TiGe3O8 [Immm] was studied in evGW0 from r²SCAN, where its least direct gap by evGW0 equals 4.59 eV.

Within evGW0 from r²SCAN, Al2MgGeN4 [Pmn21] is found to have a least direct gap by evGW0 of 5.68 eV.